DFT results

Within r2SCAN meta-GGA, Ni8SiAs2 (space group C2/m, #12) is found to have a plasma frequency of 3.42 eV, a rms Fermi velocity of 3.01 ×10⁵ m/s, a resistivity times mean free path of 13.7 ×10⁻¹⁶ Ω m², a lowest plasma frequency of 2.67 eV, a highest plasma frequency of 3.75 eV and a resistivity times mean free path along best axis of 11.1 ×10⁻¹⁶ Ω m².

CoIrPt14 (space group Amm2) was studied in r2SCAN meta-GGA, where its formation energy equals 0.0 eV per atom.

Within HSE06 hybrid DFT, an Y_Al center in melt-quenched amorphous Mg14.29Al28.57O57.14 (remark: this method failed its lab check; a learned potential made the glass; often metastable) is found to have a standard deviation over sites of the transition level above valence band (0/-1) of 0.30 eV.

Within r2SCAN meta-GGA, the Ca-Mg-In compound CaMg4In15 (space group P4/mmm, #123) is found to have an interband ε2 (0.5 eV) of 149, an interband ε2 (0.75 eV) of 140, an interband ε2 (1 eV) of 88, an interband ε2 (1.25 eV) of 49, an interband ε2 (1.5 eV) of 29 and an interband ε2 (2 eV) of 14.